Computed values

compound  symmetry  system  theory  remark  result
Li<sub>3</sub>NaO<sub>4</sub>Si  I4<sub>1</sub>/a, #88  Li-on-Si antisite  r²SCAN with HSE06 band edges  -  ZPL energy for electron capture by the 0 charge state 4.18 eV; lattice reorganization energy λ (e⁻ capture, initial q = 0) 1.62 eV; mean phonon energy of the q → q − 1 electron-capture transition with q = 0 64 meV; Huang–Rhys factor S (lower bound, electron capture, q = 0) 25.3; classical barrier for nonradiative electron capture in the 0 charge state 1.02 eV; emission peak energy for radiative electron capture in charge state 0 2.57 eV
Ca2PtGe3  Fmmm  -  r2SCAN meta-GGA  -  reflectance at 450 nm 42 %; reflectance at 550 nm 45 %; reflectance at 633 nm 38 %; reflectance at 650 nm 37 %
calcium pyroniobate  Cmc2<sub>1</sub>, #36  -  r2SCAN meta-GGA  signs depend on the cell's orientation  electrooptic constant r<sub>33</sub> -16.6 pm/V; electrooptic constant r<sub>51</sub> -8.34 pm/V; electrooptic constant r<sub>13</sub> -7.93 pm/V; electrooptic constant r<sub>23</sub> -5.35 pm/V; electrooptic constant r<sub>42</sub> -1.78 pm/V
Ba2AuN  R-3m  -  r²SCAN and r²SCAN+rVV10  -  total (electronic + ionic) dielectric constant 30
Ag<sub>4</sub>GaZn  Pmm2, #25  -  r2SCAN meta-GGA  -  mean atomic volume 17 Å³/atom
Ru<sub>2</sub>Zr  P6<sub>3</sub>/mmc, #194  (11-21)-oriented surface  r2SCAN meta-GGA  -  specific surface energy 2.6 J/m2
Cu(001) on Pd<sub>2</sub>Si(11−21)  -  -  r²SCAN+rVV10  -  W<sub>sep</sub> 2.95 J/m2; work of adhesion (capped at twice the metal surface energy) 2.95 J/m2; Young's contact angle 63 °; interface spacing 1.67 Å
Ba<sub>5</sub>Nb<sub>2</sub>O<sub>11</sub>  C2/c, #15  (001)-oriented surface, outermost layer a half layer of O, subsurface Ba, from the bulk band edges  HSE06 hybrid DFT  -  CBM depth below vacuum -0.4 eV
rubidium rhodizonate  C2/m, #12  -  r2SCAN meta-GGA  -  vibrational frequency with the highest IR intensity 1520 cm⁻¹; maximum IR mode intensity 2354 km/mol; total integrated IR intensity 4696 km/mol; highest polar LO phonon frequency 1628 cm⁻¹
AuLaO<sub>4</sub>Ru  Pmc2<sub>1</sub>, #26  -  r2SCAN meta-GGA  -  density ρ 8.64 g cm⁻³; energy relative to competing phases 41 meV per atom; cohesive energy E<sub>c</sub> 5.48 eV atom⁻¹; DOS at E<sub>F</sub> 0.05 per eV per atom
BaO<sub>8</sub>PdS<sub>2</sub>  C2/m, #12  CB electrons  r²SCAN with spin–orbit coupling  -  largest ratio of power factor to scattering time at 300 K 19 ×10¹⁰ W/(m K² s); largest ratio of power factor to scattering time at 600 K 26 ×10¹⁰ W/(m K² s); largest ratio of power factor to scattering time at 900 K 29 ×10¹⁰ W/(m K² s)
Ba2AgSbO6  I4/m  at 300 K  r2SCAN meta-GGA  -  median heat-carrier speed in the least thermally conductive direction 1.6 km/s; τ<sub>median</sub> of heat carriers along the axis of smallest κ 3.9 ps
C<sub>38</sub>H<sub>32</sub>F<sub>2</sub>N<sub>2</sub>Si<sub>2</sub>  P-1, #2  -  r²SCAN+rVV10  -  E_above_hull 215 meV per atom; cohesive energy E<sub>c</sub> 5.21 eV atom⁻¹; density ρ 1.39 g cm⁻³
cerium oxyselenide  P-3m1, #164  -  r2SCAN meta-GGA  -  DOS within ~0.2 eV of E<sub>F</sub> 0.784 states/eV per atom; spin polarization P close to the Fermi level 99.93 %; maximum local spin moment 0.855 Bohr magnetons
Cs<sub>2</sub>OsS<sub>4</sub>  P2<sub>1</sub>/m, #11  -  HSE06 hybrid DFT  -  maximum absolute site-projected moment within Os spheres 0.78 Bohr magnetons; maximum absolute site-projected moment within S spheres 0.12 Bohr magnetons
Ti6MnIn2  P-62m  -  r2SCAN meta-GGA  -  Bader partial charge averaged over Ti sites 0.87 e; Bader partial charge averaged over Mn sites -2.22 e; Bader partial charge averaged over In sites -1.49 e
V12PdGa3  Pmmm  -  r2SCAN meta-GGA  -  minimum V–V interatomic distance 2.31 Å; d<sub>NN</sub>(V–Pd) 2.65 Å; d<sub>NN</sub>(V–Ga) 2.66 Å
bismuth scandate  R3c, #161  H in an interstitial position  r²SCAN with HSE06 band edges  -  trap level E<sub>t</sub> − E<sub>v</sub> (+1/-1) 3.12 eV; trap depth E<sub>c</sub> − E<sub>t</sub> (+1/-1) 1.17 eV
platinum monobismuthide  P6<sub>3</sub>/mmc, #194  keeping the PtSb lattice  TM  -  DOS within ~0.2 eV of E<sub>F</sub> 0.441 states/eV per atom
BaCo<sub>3</sub>O<sub>14</sub>P<sub>4</sub>  P2<sub>1</sub>/c, #14  T = 300 K  r²SCAN+U  -  a-axis phonon thermal conductivity κ<sub>ph</sub> 2.7 W/(m·K); lattice thermal conductivity along the b axis 2.0 W/(m·K); c-axis lattice thermal conductivity 2.7 W/(m·K)
K2AgBi  Cmcm  -  r²SCAN+rVV10  -  constant-volume specific heat capacity at 298 K 0.248 J g⁻¹ K⁻¹
InPd<sub>4</sub>Sc<sub>2</sub>Zn  R-3m, #166  +1.5% (11-20) biaxial strain  DFT (PBEsol)  -  DOS within ~0.2 eV of E<sub>F</sub> 0.545 states/eV per atom; strain energy 4.378 meV per atom; mean biaxial stress (tension positive) 2.822 GPa
I<sub>3</sub>NiRb  P6<sub>3</sub>/mmc, #194  -  r²SCAN+U+rVV10  -  mean Bader basin volume V<sub>Bader</sub> of Rb 31.1 Å^3; mean Bader basin volume V<sub>Bader</sub> of Ni 12.3 Å^3; mean Bader basin volume V<sub>Bader</sub> of I 45.1 Å^3
Cu<sub>2</sub>S<sub>3</sub>SiTeZn  Cm, #8  hole-type charge carriers  HSE06 with spin–orbit coupling  -  thermoelectric power (TEP) at 600 K with doping of 1e+18 per cubic centimetre 686 uV/K; thermoelectric power (TEP) at 600 K with doping of 1e+19 per cubic centimetre 487 uV/K; thermoelectric power (TEP) at 600 K with doping of 1e+20 per cubic centimetre 290 uV/K; thermoelectric power (TEP) at 600 K with doping of 1e+21 per cubic centimetre 105 uV/K
AgAsCaO<sub>4</sub>  I-4, #82  -  DFT (PBEsol)  -  bulk modulus 43 GPa
La3Ti2TaO11  Pmc21  -  r2SCAN meta-GGA  -  E_above_hull 7 meV per atom; cohesive energy E<sub>c</sub> 7.14 eV atom⁻¹; density ρ 6.51 g cm⁻³; E<sub>form</sub> (SOC) -3.590 eV atom⁻¹
Cl<sub>6</sub>GaTlZr  P-31c, #163  -  r²SCAN+rVV10  -  V<sub>zz</sub> at the Tl nucleus 3.10 ×10²¹ V/m²; EFG asymmetry parameter η at the Tl site 0.00; V<sub>zz</sub> at the Ga nucleus 0.98 ×10²¹ V/m²; EFG asymmetry parameter η at the Ga site 0.00; Ga quadrupolar coupling constant C<sub>Q</sub> (absolute value) 4.06 MHz; highest pure quadrupole resonance frequency of gallium 2.03 MHz
C8H10CdClN5O2S2  P21, #4  -  r²SCAN with spin–orbit coupling  -  r2SCAN E<sub>g</sub> w/ SOC 2.56 eV
Rb2CuBr2Cl4  I4/mmm  -  HSE06 hybrid DFT  -  computed band gap 1.7 eV
C6H8O6U  P-1  -  r²SCAN+rVV10  -  elastic stiffness constant C<sub>11</sub> 27.9 GPa; elastic stiffness constant C<sub>12</sub> 30.5 GPa; elastic stiffness constant C<sub>13</sub> 6.4 GPa; elastic stiffness constant C<sub>22</sub> 56.3 GPa; elastic stiffness constant C<sub>23</sub> 15.9 GPa; elastic stiffness constant C<sub>33</sub> 37.6 GPa
Ge<sub>2</sub>La<sub>2</sub>Te  R-3m, #166  -  r²SCAN+rVV10  -  bulk modulus 63 GPa
Rb3NaIr2O8  C2/m  -  r2SCAN meta-GGA  -  effective mass of electrons 7.90 m₀